{"compound": "InNbO4", "space_group": "P2/c", "system": "N on O's site, site 4g at 0.29 0.4 0.06", "method": "HSE06", "zero phonon line (electron capture at charge 0) [eV]": 2.77, "relaxation energy (electron capture at charge 0) [eV]": 1.31, "mean phonon energy (electron capture at charge 0) [meV]": 59, "lower bound on the Huang Rhys factor (electron capture at charge 0)": 22.2, "classical barrier to nonradiative capture (electron capture at charge 0) [eV]": 0.41, "emission peak if radiative (electron capture at charge 0) [eV]": 1.46}
{"compound": "tetragonal Ac2PuN4", "space_group": "I4/mmm, no. 139", "method": "r2SCAN", "mean Bader basin volume (Ac) [Å³]": 23.0, "mean Bader basin volume (Pu) [Å³]": 13.8, "mean Bader basin volume (N) [Å³]": 15.1}
{"compound": "monoclinic Ru4RhPt", "space_group": "C2/m, no. 12", "method": "r2SCAN", "states at the Fermi level per eV per atom of its element (Ru 4d)": 0.93, "states at the Fermi level per eV per atom of its element (Rh 4d)": 0.93, "states at the Fermi level per eV per atom of its element (Pt 5d)": 0.52}
{"compound": "triclinic GaB4As3PSb", "space_group": "P1, no. 1", "system": "ε_biax = -2% in the (100) plane", "method": "PBEsol", "electron effective mass [electron masses]": 0.31}